Computed values

According to MACE-MPA-0 (machine-learned potential), HgPbNa$_{2}$Cl$_{6}$ (R3) (+1.5% axial strain along [1$\bar{1}$00] at fixed cross-section) has an energy relative to the unstrained structure of 0.624 meV per atom and a stress along the uniaxial loading direction (positive for tension) of 0.466 GPa.